{"compound": "RbLiHfS3", "space_group": "Cmcm, no. 63", "system": "Al substituting for Hf", "method": "r2SCAN with HSE06 band edges", "ZPL (e⁻ capture at q = 0) [eV]": 1.81, "relaxation energy for electron capture in charge state 0 [eV]": 1.17, "⟨ħω⟩ (e⁻ capture, initial q = 0) [meV]": 31, "Huang–Rhys factor (lower bound) for electron capture in the 0 charge state": 37.8, "classical activation energy for non-radiative electron capture by a centre of charge 0 [eV]": 0.09, "emission peak energy for radiative electron capture in charge state 0 [eV]": 0.64}
{"compound": "CsNbB2O6", "space_group": "Pmn21, no. 31", "system": "Cs vacancy defect", "method": "r2SCAN with HSE06 band edges", "remark": "further charges may be stable", "ZPL (e⁻ capture at q = 0) [eV]": 3.59, "relaxation energy for electron capture in charge state 0 [eV]": 1.72, "⟨ħω⟩ (e⁻ capture, initial q = 0) [meV]": 80, "classical activation energy for non-radiative electron capture by a centre of charge 0 [eV]": 0.50, "emission peak energy for radiative electron capture in charge state 0 [eV]": 1.86, "photoluminescence linewidth at 300 K for recombination of a conduction-band electron with the defect in charge state 0 [eV]": 0.91}
{"compound": "ZnRh2O4", "space_group": "Fd-3m", "system": "V on Rh's site", "method": "r2SCAN with HSE06 band edges", "ZPL (e⁻ capture at q = +1) [eV]": 1.61, "relaxation energy for electron capture in charge state +1 [eV]": 0.28, "⟨ħω⟩ (e⁻ capture, initial q = +1) [meV]": 62, "Huang–Rhys factor (lower bound) for electron capture in the +1 charge state": 4.5, "emission peak energy for radiative electron capture in charge state +1 [eV]": 1.33}
{"compound": "LuY3O6", "space_group": "C2, no. 5", "system": "Mg substituting for Lu, on the 4c site with fractional coordinates (0.25, 0.28, 0.22)", "method": "r2SCAN with HSE06 band edges", "ZPL (e⁻ capture at q = 0) [eV]": 4.41, "relaxation energy for electron capture in charge state 0 [eV]": 1.04, "⟨ħω⟩ (e⁻ capture, initial q = 0) [meV]": 50, "Huang–Rhys factor (lower bound) for electron capture in the 0 charge state": 20.9, "classical activation energy for non-radiative electron capture by a centre of charge 0 [eV]": 2.71, "emission peak energy for radiative electron capture in charge state 0 [eV]": 3.36}
{"compound": "orthorhombic bismuth triborate", "system": "Si substituting for B, site 4a: 0.07 0.67 0.55", "method": "r2SCAN with HSE06 band edges", "remark": "further charges may be stable", "zero-phonon line for hole capture in charge state 0 [eV]": 4.55, "reorganization energy for hole capture by the q = 0 defect [eV]": 1.22, "average phonon energy for hole capture in charge state 0 [meV]": 68, "classical NMP hole-capture barrier (initial charge state 0) [eV]": 2.29, "peak emission energy E_em for hole capture at charge 0 (if radiative) [eV]": 3.34, "emission bandwidth at 300 K for hole capture by a center of charge 0 [eV]": 0.73}
{"compound": "barium orthogermanate", "space_group": "P21/c, no. 14", "system": "N substituting for O, 4e site (0.23, 0.18, 0.93)", "method": "r2SCAN with HSE06 band edges", "ZPL (e⁻ capture at q = 0) [eV]": 3.28, "relaxation energy for electron capture in charge state 0 [eV]": 1.12, "⟨ħω⟩ (e⁻ capture, initial q = 0) [meV]": 48, "Huang–Rhys factor (lower bound) for electron capture in the 0 charge state": 23.6, "emission peak energy for radiative electron capture in charge state 0 [eV]": 2.15}
{"compound": "KNa2YSi6O15", "space_group": "Imma, no. 74", "system": "Al substituting for Si, on the 16j site with fractional coordinates 0.17, 0.15, 0.47", "method": "r2SCAN with HSE06 band edges", "ZPL (e⁻ capture at q = 0) [eV]": 5.16, "relaxation energy for electron capture in charge state 0 [eV]": 1.28, "⟨ħω⟩ (e⁻ capture, initial q = 0) [meV]": 68, "Huang–Rhys factor (lower bound) for electron capture in the 0 charge state": 18.8, "classical activation energy for non-radiative electron capture by a centre of charge 0 [eV]": 2.92, "emission peak energy for radiative electron capture in charge state 0 [eV]": 3.87}
{"compound": "silicon diselenide", "space_group": "P21/c, no. 14", "system": "Al substituting for Si, 4e site (0.36, 0.2, 0.36)", "method": "r2SCAN+rVV10 with HSE06 band edges", "remark": "further charges may be stable", "ZPL (e⁻ capture at q = 0) [eV]": 2.37, "relaxation energy for electron capture in charge state 0 [eV]": 0.36, "⟨ħω⟩ (e⁻ capture, initial q = 0) [meV]": 37, "classical activation energy for non-radiative electron capture by a centre of charge 0 [eV]": 2.77, "emission peak energy for radiative electron capture in charge state 0 [eV]": 2.00, "photoluminescence linewidth at 300 K for recombination of a conduction-band electron with the defect in charge state 0 [eV]": 0.35}
{"compound": "ilmenite-type magnesium titanate", "system": "O interstitial", "method": "r2SCAN with HSE06 band edges", "remark": "further charges may be stable", "zero-phonon line for hole capture in charge state -2 [eV]": 3.29, "reorganization energy for hole capture by the q = -2 defect [eV]": 1.28, "average phonon energy for hole capture in charge state -2 [meV]": 58, "lower bound on the HR factor for hole capture at charge -2": 22.3, "classical NMP hole-capture barrier (initial charge state -2) [eV]": 0.78, "peak emission energy E_em for hole capture at charge -2 (if radiative) [eV]": 2.00}
{"compound": "2H-SiC", "space_group": "P63mc", "system": "C vacancy", "method": "HSE06 hybrid DFT", "remark": "further charges may be stable", "zero-phonon line for hole capture in charge state +1 [eV]": 1.66, "reorganization energy for hole capture by the q = +1 defect [eV]": 0.44, "average phonon energy for hole capture in charge state +1 [meV]": 73, "lower bound on the HR factor for hole capture at charge +1": 6.0, "classical NMP hole-capture barrier (initial charge state +1) [eV]": 0.86, "peak emission energy E_em for hole capture at charge +1 (if radiative) [eV]": 1.22}
{"compound": "YAgSe2", "space_group": "P212121, no. 19", "system": "Zr substituting for Y", "method": "r2SCAN with HSE06 band edges", "zero-phonon line for hole capture in charge state 0 [eV]": 1.37, "reorganization energy for hole capture by the q = 0 defect [eV]": 0.24, "average phonon energy for hole capture in charge state 0 [meV]": 23, "lower bound on the HR factor for hole capture at charge 0": 10.7, "classical NMP hole-capture barrier (initial charge state 0) [eV]": 1.32, "peak emission energy E_em for hole capture at charge 0 (if radiative) [eV]": 1.13}
{"compound": "stibioclaudetite (SbAsO3)", "space_group": "P21/c, no. 14", "system": "F substituting for O, 4e site (0.02, 0.59, 0.67)", "method": "r2SCAN+rVV10 with HSE06 band edges", "zero-phonon line for hole capture in charge state -1 [eV]": 2.55, "reorganization energy for hole capture by the q = -1 defect [eV]": 1.33, "average phonon energy for hole capture in charge state -1 [meV]": 33, "classical NMP hole-capture barrier (initial charge state -1) [eV]": 0.28, "peak emission energy E_em for hole capture at charge -1 (if radiative) [eV]": 1.22, "emission bandwidth at 300 K for hole capture by a center of charge -1 [eV]": 0.66}
{"compound": "AlVO4", "space_group": "C2/m", "system": "interstitial Al", "method": "r2SCAN with HSE06 band edges", "zero-phonon line for hole capture in charge state +2 [eV]": 2.16, "reorganization energy for hole capture by the q = +2 defect [eV]": 0.71, "average phonon energy for hole capture in charge state +2 [meV]": 82, "lower bound on the HR factor for hole capture at charge +2": 8.6, "classical NMP hole-capture barrier (initial charge state +2) [eV]": 0.75, "peak emission energy E_em for hole capture at charge +2 (if radiative) [eV]": 1.45}
{"compound": "MgSiP2", "space_group": "Pna21", "system": "Si vacancy", "method": "r2SCAN with HSE06 band edges", "remark": "further charges may be stable", "ZPL (e⁻ capture at q = +1) [eV]": 1.78, "relaxation energy for electron capture in charge state +1 [eV]": 0.74, "emission peak energy for radiative electron capture in charge state +1 [eV]": 1.03, "photoluminescence linewidth at 300 K for recombination of a conduction-band electron with the defect in charge state +1 [eV]": 0.48}
{"compound": "10H-ZnS", "space_group": "P63mc", "system": "interstitial H", "method": "r2SCAN with HSE06 band edges", "zero-phonon line for hole capture in charge state -1 [eV]": 1.73, "reorganization energy for hole capture by the q = -1 defect [eV]": 0.79, "average phonon energy for hole capture in charge state -1 [meV]": 28, "lower bound on the HR factor for hole capture at charge -1": 27.9, "classical NMP hole-capture barrier (initial charge state -1) [eV]": 0.28, "peak emission energy E_em for hole capture at charge -1 (if radiative) [eV]": 0.94}
{"compound": "MgAs4", "space_group": "P41212, no. 92", "system": "Se substituting for As, Wyckoff position 8b at (0.02, 0.9, 0.13)", "method": "r2SCAN with HSE06 band edges", "zero-phonon line for hole capture in charge state 0 [eV]": 1.02, "reorganization energy for hole capture by the q = 0 defect [eV]": 0.41, "average phonon energy for hole capture in charge state 0 [meV]": 16, "lower bound on the HR factor for hole capture at charge 0": 24.7, "classical NMP hole-capture barrier (initial charge state 0) [eV]": 0.23, "peak emission energy E_em for hole capture at charge 0 (if radiative) [eV]": 0.61}
{"compound": "antifluorite sodium selenide", "system": "F substituting for Se", "method": "r2SCAN+rVV10 with HSE06 band edges", "zero-phonon line for hole capture in charge state 0 [eV]": 2.51, "reorganization energy for hole capture by the q = 0 defect [eV]": 0.63, "average phonon energy for hole capture in charge state 0 [meV]": 23, "lower bound on the HR factor for hole capture at charge 0": 27.6, "classical NMP hole-capture barrier (initial charge state 0) [eV]": 1.40, "peak emission energy E_em for hole capture at charge 0 (if radiative) [eV]": 1.88}
{"compound": "LiVO2(TeO3)", "space_group": "P212121", "system": "Mo on V's site", "method": "r2SCAN with HSE06 band edges", "remark": "further charges may be stable", "zero-phonon line for hole capture in charge state 0 [eV]": 2.50, "reorganization energy for hole capture by the q = 0 defect [eV]": 0.89, "average phonon energy for hole capture in charge state 0 [meV]": 67, "classical NMP hole-capture barrier (initial charge state 0) [eV]": 0.72, "emission bandwidth at 300 K for hole capture by a center of charge 0 [eV]": 0.62}
{"compound": "chalcopyrite magnesium germanium arsenide", "system": "Ge on the Mg site", "method": "r2SCAN with HSE06 band edges", "zero-phonon line for hole capture in charge state +1 [eV]": 0.76, "reorganization energy for hole capture by the q = +1 defect [eV]": 0.24, "average phonon energy for hole capture in charge state +1 [meV]": 22, "lower bound on the HR factor for hole capture at charge +1": 11.0, "classical NMP hole-capture barrier (initial charge state +1) [eV]": 0.27, "peak emission energy E_em for hole capture at charge +1 (if radiative) [eV]": 0.52}
{"compound": "wakefieldite (yttrium orthovanadate)", "system": "Zr substituting for Y", "method": "HSE06 hybrid DFT", "remark": "further charges may be stable", "zero-phonon line for hole capture in charge state 0 [eV]": 3.65, "reorganization energy for hole capture by the q = 0 defect [eV]": 1.11, "average phonon energy for hole capture in charge state 0 [meV]": 83, "lower bound on the HR factor for hole capture at charge 0": 13.4, "classical NMP hole-capture barrier (initial charge state 0) [eV]": 1.44, "peak emission energy E_em for hole capture at charge 0 (if radiative) [eV]": 2.54}
{"compound": "CaTe2", "space_group": "Pa-3, no. 205", "system": "H interstitial defect", "method": "r2SCAN+rVV10 with HSE06 band edges", "remark": "further charges may be stable", "ZPL (e⁻ capture at q = +1) [eV]": 1.42, "relaxation energy for electron capture in charge state +1 [eV]": 0.93}
{"compound": "Mg4TeSe3", "space_group": "R3m, no. 160", "system": "Mg vacancy defect, site 3a: 0 0 0", "method": "r2SCAN+rVV10 with HSE06 band edges", "remark": "further charges may be stable", "ZPL (e⁻ capture at q = -1) [eV]": 0.50, "relaxation energy for electron capture in charge state -1 [eV]": 0.37, "⟨ħω⟩ (e⁻ capture, initial q = -1) [meV]": 29, "Huang–Rhys factor (lower bound) for electron capture in the -1 charge state": 13.0, "classical activation energy for non-radiative electron capture by a centre of charge -1 [eV]": 0.01}
{"compound": "Zn2AlO2N", "space_group": "Cmc21, no. 36", "system": "N on the O site", "method": "r2SCAN with HSE06 band edges", "ZPL (e⁻ capture at q = 0) [eV]": 1.81, "relaxation energy for electron capture in charge state 0 [eV]": 0.51, "⟨ħω⟩ (e⁻ capture, initial q = 0) [meV]": 65, "Huang–Rhys factor (lower bound) for electron capture in the 0 charge state": 7.8, "classical activation energy for non-radiative electron capture by a centre of charge 0 [eV]": 0.84, "emission peak energy for radiative electron capture in charge state 0 [eV]": 1.31}
{"compound": "GeAsSe", "space_group": "C2/m, no. 12", "system": "F substituting for Se", "method": "r2SCAN+rVV10 with HSE06 band edges", "ZPL (e⁻ capture at q = +1) [eV]": 0.67, "classical activation energy for non-radiative electron capture by a centre of charge +1 [eV]": 0.00}
{"compound": "Zn8Se7S", "space_group": "F-43m, no. 216", "system": "Fe substituting for Zn, 16e site (0.62, 0.62, 0.62)", "method": "HSE06 hybrid DFT", "ZPL (e⁻ capture at q = +1) [eV]": 2.23, "relaxation energy for electron capture in charge state +1 [eV]": 0.28, "⟨ħω⟩ (e⁻ capture, initial q = +1) [meV]": 28, "emission peak energy for radiative electron capture in charge state +1 [eV]": 1.95}
{"compound": "Ba3Hf2O7", "space_group": "I4/mmm, no. 139", "system": "O interstitial", "method": "r2SCAN with HSE06 band edges", "zero-phonon line for hole capture in charge state -1 [eV]": 2.90, "reorganization energy for hole capture by the q = -1 defect [eV]": 2.19, "average phonon energy for hole capture in charge state -1 [meV]": 33, "lower bound on the HR factor for hole capture at charge -1": 66.8, "classical NMP hole-capture barrier (initial charge state -1) [eV]": 0.06}
{"compound": "Ga2TeSe4", "space_group": "I4/m, no. 87", "system": "Br substituting for Se", "method": "r2SCAN+rVV10 with HSE06 band edges", "zero-phonon line for hole capture in charge state 0 [eV]": 1.47, "reorganization energy for hole capture by the q = 0 defect [eV]": 0.74, "average phonon energy for hole capture in charge state 0 [meV]": 16, "lower bound on the HR factor for hole capture at charge 0": 46.1, "classical NMP hole-capture barrier (initial charge state 0) [eV]": 0.18, "peak emission energy E_em for hole capture at charge 0 (if radiative) [eV]": 0.72}
{"compound": "strontium indium sulfide", "space_group": "Fddd, no. 70", "system": "In interstitial", "method": "r2SCAN+rVV10 with HSE06 band edges", "remark": "further charges may be stable", "ZPL (e⁻ capture at q = +2) [eV]": 2.39, "relaxation energy for electron capture in charge state +2 [eV]": 0.71, "⟨ħω⟩ (e⁻ capture, initial q = +2) [meV]": 24, "Huang–Rhys factor (lower bound) for electron capture in the +2 charge state": 29.4, "classical activation energy for non-radiative electron capture by a centre of charge +2 [eV]": 1.01, "emission peak energy for radiative electron capture in charge state +2 [eV]": 1.69}
{"compound": "Sr2ZnSbP", "space_group": "P21/m, no. 11", "system": "O substituting for P", "method": "r2SCAN+rVV10 with HSE06 band edges", "zero-phonon line for hole capture in charge state 0 [eV]": 0.62, "reorganization energy for hole capture by the q = 0 defect [eV]": 0.40, "average phonon energy for hole capture in charge state 0 [meV]": 23, "lower bound on the HR factor for hole capture at charge 0": 17.2, "classical NMP hole-capture barrier (initial charge state 0) [eV]": 0.03}
{"compound": "α-silicon nitride", "space_group": "P31c, no. 159", "system": "Mg substituting for Si, on the 6c site with fractional coordinates (0.09, 0.83, 0.29)", "method": "r2SCAN with HSE06 band edges", "remark": "further charges may be stable", "ZPL (e⁻ capture at q = -1) [eV]": 4.23, "relaxation energy for electron capture in charge state -1 [eV]": 0.80, "⟨ħω⟩ (e⁻ capture, initial q = -1) [meV]": 94, "Huang–Rhys factor (lower bound) for electron capture in the -1 charge state": 8.5, "classical activation energy for non-radiative electron capture by a centre of charge -1 [eV]": 3.64, "emission peak energy for radiative electron capture in charge state -1 [eV]": 3.42}
{"compound": "barium phosphate", "space_group": "R-3m, no. 166", "system": "S substituting for O, on the 6c site with fractional coordinates (0, 0, 0.33)", "method": "r2SCAN with HSE06 band edges", "ZPL (e⁻ capture at q = +2) [eV]": 5.44, "relaxation energy for electron capture in charge state +2 [eV]": 3.00, "⟨ħω⟩ (e⁻ capture, initial q = +2) [meV]": 62, "classical activation energy for non-radiative electron capture by a centre of charge +2 [eV]": 0.50, "emission peak energy for radiative electron capture in charge state +2 [eV]": 2.44, "photoluminescence linewidth at 300 K for recombination of a conduction-band electron with the defect in charge state +2 [eV]": 1.11}
{"compound": "Zn4Te3Se", "space_group": "P-43m, no. 215", "system": "Te on the Zn site", "method": "r2SCAN+rVV10 with HSE06 band edges", "zero-phonon line for hole capture in charge state -1 [eV]": 1.33, "reorganization energy for hole capture by the q = -1 defect [eV]": 0.81, "peak emission energy E_em for hole capture at charge -1 (if radiative) [eV]": 0.52, "emission bandwidth at 300 K for hole capture by a center of charge -1 [eV]": 0.48}